Simulation summary

At the r2SCAN+D3(BJ) level, an isolated sheet of MoReS3Te (space group Pm, monoclinic) (3 layers) shows a cleavage energy of 0.52 J/m².
According to r2SCAN+D3(BJ), an isolated sheet of ordered HfS0.2Se1.8 (space group Cm, monoclinic) (2 layers) has a cleavage energy of 0.36 J/m².
At the rev-vdW-DF2 level, an isolated sheet of Na2HfI6 (space group R-3, rhombohedral) (2 layers) shows a cleavage energy of 0.18 J/m².
According to rVV10, an isolated sheet of ScHCl (space group R-3m, rhombohedral) (1 layer) has a cleavage energy of 0.31 J/m².
According to HSE06+D3, an isolated sheet of Nb2Mo2O11 (space group R-3m, rhombohedral) (1 layer) has a cleavage energy of 0.40 J/m².
According to rVV10, a sheet of Zr4SnSe10 (space group C2/m) (2 layers) has a cleavage energy of 0.40 J/m².
According to PET-OMat-S+D3(BJ) (machine-learned potential), an isolated sheet of NbCoTe2 (space group P3m1, trigonal) (3 layers) has a cleavage energy of 0.60 J/m².
At the rVV10 level, an isolated sheet of Ta2WMo2S10 (space group Cm, monoclinic) (2 layers) shows a cleavage energy of 0.51 J/m².
According to r2SCAN+D3(BJ), an isolated sheet of Sb6SeTe8 (space group C2/m, monoclinic) (2 layers) has a cleavage energy of 0.32 J/m².
According to r2SCAN+rVV10, an isolated sheet of CoPt3Se8 (space group R-3m, rhombohedral) (1 layer) has a cleavage energy of 0.46 J/m².
At the r2SCAN+D3(BJ) level, an isolated sheet of Hf5SSe8Te (space group Cm, monoclinic) (1 layer) shows a cleavage energy of 0.32 J/m².
At the rev-vdW-DF2 level, an isolated sheet of ordered SnS0.5Se1.5 (space group Pmn21, orthorhombic) (2 layers) shows a cleavage energy of 0.29 J/m².
At the rVV10 level, an isolated sheet of HfVS2Se2 (space group C2/m, monoclinic) (1 layer) shows a cleavage energy of 0.43 J/m².
According to rVV10, a sheet of Hf3Ti2S10 (space group C2/m) (1 layer) has a cleavage energy of 0.39 J/m².
According to optPBE-vdW, a sheet of NiO2 (space group P63mc) (2 layers) has a cleavage energy of 0.39 J/m².
At the HSE06+D3 level, an isolated sheet of Te2As2S (space group R-3m, rhombohedral) (3 layers) shows a cleavage energy of 0.27 J/m².
At the r2SCAN+D3(BJ) level, an isolated sheet of ZnSnO3 (space group R3m, rhombohedral) (2 layers) shows a cleavage energy of 0.61 J/m².
According to r2SCAN+D3(BJ), an isolated sheet of TaS2H (space group R3m, rhombohedral) (1 layer) has a cleavage energy of 0.41 J/m².
According to r2SCAN+D3(BJ), an isolated sheet of PdSeS (space group P3m1, trigonal) (2 layers) has a cleavage energy of 0.63 J/m².
According to r2SCAN+D3(BJ), an isolated sheet of TaTe2 (space group R3m, rhombohedral) (1 layer) has a cleavage energy of 0.46 J/m².
According to rVV10, an isolated sheet of Ti2TeSe6 (space group C2/m, monoclinic) (2 layers) has a cleavage energy of 0.41 J/m².
According to rev-vdW-DF2, an isolated sheet of hexagonal BN (1 layer) has a cleavage energy of 0.35 J/m².
According to r2SCAN+rVV10, an isolated sheet of FeWO4Cl (space group P4/nmm, tetragonal) (1 layer) (remark: not the ground state) has a cleavage energy of 0.52 J/m².
At the MACE-MPA-0+D3(BJ) (machine-learned potential) level, a sheet of ZrS2I2 (space group C2/m) (4 layers) shows a cleavage energy of 0.26 J/m².
At the r2SCAN+D3(BJ) level, an isolated sheet of Tl2O2ClBr (space group Pmm2, orthorhombic) (2 layers) shows a cleavage energy of 0.23 J/m².
According to rVV10, an isolated sheet of CaS2C2O6F6 (space group R-3, rhombohedral) (2 layers) has a cleavage energy of 0.14 J/m².
According to rVV10, an isolated sheet of WV3Se8 (space group Cm, monoclinic) (2 layers) has a cleavage energy of 0.49 J/m².
According to rVV10, an isolated sheet of MoVS3Se (space group Pm, monoclinic) (2 layers) has a cleavage energy of 0.48 J/m².
At the rev-vdW-DF2 level, an isolated sheet of FeCoPI (space group Pmm2, orthorhombic) (3 layers) shows a cleavage energy of 0.62 J/m².
At the r2SCAN+D3(BJ) level, an isolated sheet of LiZnCl3 (space group Cmc21, orthorhombic) (3 layers) shows a cleavage energy of 0.21 J/m².
According to HSE06+D3, an isolated sheet of AgCrO3F (space group C2/m, monoclinic) (1 layer) has a cleavage energy of 0.33 J/m².
According to PET-OMat-S+D3(BJ) (machine-learned potential), an isolated sheet of BiScTe3 (space group R3m, rhombohedral) (2 layers) has a cleavage energy of 0.58 J/m².